DFT results

Formula  Space group  System  Functional  Remark  Result
Hf2Si  I4/mcm  -1% uniaxial strain along [110]  AM05  -  density of states within about 0.2 eV of the Fermi level 0.417 states/eV per atom; energy relative to the unstrained cell 1.391 meV/atom; uniaxial stress, positive in tension -2.469 GPa
Al2Ge2Mg  #164  -  DFT-PBEsol  -  density of states within about 0.2 eV of the Fermi level 0.180 states/eV per atom
CN2Ti3W  #44  -  DFT-PBEsol  -  density of states within about 0.2 eV of the Fermi level 0.426 states/eV per atom
(11-20)-oriented alpha-Fe2O3 surface  #167  7.0 Å thick film  DFT-PBEsol  -  density of states within about 0.2 eV of the Fermi level 0.756 states/eV per atom; spin polarisation near the Fermi level -59.90 %; largest spin moment on one atom 2.351 μB
Pt3Rh2  #166  -  SCAN  -  density of states within about 0.2 eV of the Fermi level 1.547 states/eV per atom
ordered HgSe0.8Te0.2  #71  in the unit cell of Sn5Se4Te  DFT-r2SCAN  doubtful  density of states within about 0.2 eV of the Fermi level 0.564 states/eV per atom
NiAs-type NbS  P63/mmc  +3% uniaxial strain along [1-100]  GW (G0W0 from PBEsol)  -  density of states within about 0.2 eV of the Fermi level 0.665 states/eV per atom; mean Fermi velocity 5.533 10⁵ m/s
CuGa4Ni5  #123  (001) in-plane biaxial strain of -0.8%  DFT-r2SCAN  -  density of states within about 0.2 eV of the Fermi level 0.453 states/eV per atom; mean in-plane stress, positive in tension -0.601 GPa